* CuIn₅Po₈ [P4̄2m]: r²SCAN+rVV10 D_calc 7.45 g/cm3, signed distance to the hull of all other phases (positive above) 11 meV/atom, energy of cohesion 2.86 eV atom⁻¹, electronic density of states at the Fermi level N(EF) 0.01 per eV per atom
* Mg₂CdMoO₆ [R3]: r²SCAN D_calc 5.27 g/cm3, signed distance to the hull of all other phases (positive above) 61 meV/atom, energy of cohesion 5.00 eV atom⁻¹
* Li₃Ti₂V₂O₈ [C2/m]: r²SCAN D_calc 4.00 g/cm3, signed distance to the hull of all other phases (positive above) 46 meV/atom, energy of cohesion 5.86 eV atom⁻¹
* NaCuCl₂ [I4̄2d]: GGA-PBE D_calc 2.66 g/cm3, energy of cohesion 2.96 eV atom⁻¹
* HoCuSb₂ [P4/nmm]: r²SCAN D_calc 8.71 g/cm3, signed distance to the hull of all other phases (positive above) 6 meV/atom, electronic density of states at the Fermi level N(EF) 0.30 per eV per atom
* ω-Zr [P6/mmm]: r²SCAN D_calc 6.54 g/cm3, signed distance to the hull of all other phases (positive above) 0 meV/atom, energy of cohesion 5.68 eV atom⁻¹, electronic density of states at the Fermi level N(EF) 0.88 per eV per atom [measured: density 6.59 g/cm³ (ω); Zr (P63/mmc): cohesive energy 6.32 eV per atom]
* La₂RhSiP [P4/nmm]: r²SCAN D_calc 6.00 g/cm3, signed distance to the hull of all other phases (positive above) 22 meV/atom, energy of cohesion 5.61 eV atom⁻¹, electronic density of states at the Fermi level N(EF) 0.38 per eV per atom
* LaBi₂O₄I [P4/mmm]: r²SCAN D_calc 7.89 g/cm3, signed distance to the hull of all other phases (positive above) -55 meV/atom, energy of cohesion 4.69 eV atom⁻¹
* PtAu₃ [R3̄m]: r²SCAN+rVV10 D_calc 19.64 g/cm3, signed distance to the hull of all other phases (positive above) 10 meV/atom, energy of cohesion 4.38 eV atom⁻¹, electronic density of states at the Fermi level N(EF) 0.36 per eV per atom
* 1T-Sc₂CCl₂ [P3̄m1]: r²SCAN+rVV10 D_calc 3.18 g/cm3, energy of cohesion 5.63 eV atom⁻¹
* BaLaMnO₄ [I4mm]: r²SCAN+U+rVV10 D_calc 6.57 g/cm3, signed distance to the hull of all other phases (positive above) 33 meV/atom, electronic density of states at the Fermi level N(EF) 0.15 per eV per atom
* LiSrAs [Pnma]: r²SCAN D_calc 4.04 g/cm3, signed distance to the hull of all other phases (positive above) -62 meV/atom, energy of cohesion 3.29 eV atom⁻¹
* α-TiNI: r²SCAN+rVV10 D_calc 5.02 g/cm3, energy of cohesion 5.11 eV atom⁻¹
* RbNiO₂ [Cmcm]: r²SCAN D_calc 3.79 g/cm3, energy of cohesion 4.09 eV atom⁻¹, electronic density of states at the Fermi level N(EF) 0.131 per eV per atom
* Rh [Fm3̄m]: GGA-PBE D_calc 12.17 g/cm3, signed distance to the hull of all other phases (positive above) -1 meV/atom, energy of cohesion 5.73 eV atom⁻¹, electronic density of states at the Fermi level N(EF) 1.35 per eV per atom [measured: density 12.41 g/cm³ (at STP), cohesive energy 5.76 eV per atom (sublimation enthalpy)]
* Rb2ReO4 [C2/m]: r²SCAN D_calc 4.90 g/cm3, signed distance to the hull of all other phases (positive above) 23 meV/atom, energy of cohesion 4.84 eV atom⁻¹